Simulation summary

| Formula | Symmetry | Case | Method | Remark | VBM depth below vacuum [eV] |
|---|---|---|---|---|---|
| gallium niobate (010) | No. 12 | terminated by GaNbO₄ over GaNbO₄, from the bulk band edges | HSE | - | 8.20 |
| barium hexafluoronickelate(IV) | No. 166 | (01-12) face, terminated by F over 2 F, from the bulk band edges | r2SCAN+U | - | 9.28 |
| metavariscite-type InPO₄·2H₂O (010) | - | terminated by H (out of OH₂) over a half-occupied layer of O, OH (out of OH₂) and PO, from the bulk band edges | HSE | - | 8.71 |
| Sr5Co2N4 | P4/ncc | (100) surface, ending in half a plane of Sr over SrN, from the bulk band edges | r²SCAN | - | 2.78 |
| ordered Hg₀.₅Zn₀.₅S (100) | No. 26 | terminated by ZnS over HgS, from the bulk band edges | r²SCAN | - | 5.98 |
| ZnMnSi₂O₆ (110) | No. 15 | terminated by O over Mn, from the bulk band edges | HSE | - | 7.09 |
| Ca₂RhF₈ (001) | No. 12 | 12.7 Å thick film | r2SCAN+D3(BJ) | - | 6.50 |
| Ba₇Fe(BO₃)₆ (001) | No. 2 | terminated by BO over BaO₂, from the bulk band edges | r²SCAN | - | 5.58 |
| RbCl2 | I4/mmm | (100) surface, 11.2 Å film | r²SCAN | - | 5.63 |
| AlB2As3 | I-4m2 | (100) surface, 3.5 Å film | HSE | - | 5.16 |
| SrSnGeO5 | C2/c | (130) surface, ending in 2 O over O, from the bulk band edges | HSE | - | 8.25 |
| Sr2PbO4 | Pbam | (010) surface, ending in O over Pb, from the bulk band edges | HSE | - | 7.10 |
| Sc₃TaO₇ (110) | No. 12 | - | r²SCAN | - | 6.44 |
| Cs₂Te₂S (001) | No. 4 | - | r2SCAN+rVV10 | - | 4.19 |
| ordered Cd₀.₅Zn₀.₅S₀.₅Se₀.₅ (010) | No. 6 | 18.1 Å thick film | vdW-DF-cx | - | 5.69 |
| C₅H₉ErN₂O₈ (100) | No. 20 | terminated by a half-occupied layer of H₆C₄ over 2 H, from the bulk band edges | r2SCAN+rVV10 | 4f levels left out | 7.25 |
| diindium pentatelluride(II) | - | sheet, 3 monolayers | r2SCAN+D3(BJ) | - | 5.10 |
| TiP₂S₆ (110) | No. 43 | terminated by P over a half-occupied layer of S, 3 S and P, from the bulk band edges | r²SCAN | - | 6.30 |
| β-lithium gallium oxide (010) | - | - | r2SCAN+rVV10 | - | 6.61 |
| BaCuO2 | P4/mmm | (112) surface | r²SCAN | - | 3.83 |
| LiSrP (10-10) | No. 194 | - | r²SCAN | - | 3.18 |
| RbCON4H | P-1 | (011) surface, ending in N over N and N, from the bulk band edges | HSE | - | 6.72 |
| GdY15O24 | C2 | (110) surface, ending in YO2 over O, from the bulk band edges | r²SCAN | - | 5.16 |
| ordered Sr₀.₅Ca₀.₅O (100) | No. 141 | terminated by SrCaO₂ over SrCaO₂, from the bulk band edges | r²SCAN | - | 4.03 |
| La₃NiAlS₇ (11-20) | No. 173 | terminated by La over La, from the bulk band edges | r²SCAN | - | 4.20 |
| gadolinium cuprate (111) | No. 64 | terminated by 2 O over 2 Gd, from the bulk band edges | r²SCAN | - | 4.95 |
| Ba₅Bi₃O (001) | No. 140 | terminated by 1.5 Ba (out of 2 Ba) over BiO, from the bulk band edges | HSE | - | 2.63 |
| Mn3(AsO4)2 | P21/c | (011) surface, ending in half a plane of O over Mn, half a plane of O and As, from the bulk band edges | HSE | - | 7.10 |
| MgSnGeO₄ (100) | No. 62 | - | GGA-PBEsol | - | 5.73 |
| Ba₂SrAs₄ (100) | No. 43 | terminated by As over As and Ba₂Sr, from the bulk band edges | HSE | - | 3.56 |
| Sr₂Sb₂O₂S₃ (001) | No. 12 | terminated by a half-occupied layer of S over Sb, from the bulk band edges | r²SCAN | - | 5.19 |
| C₈H₉CoNO₆ (100) | No. 2 | terminated by H (out of CH) over O, H, H, O, H, HN, O, CoH, C (out of CH) and HO, from the bulk band edges | r2SCAN+rVV10 | - | 4.69 |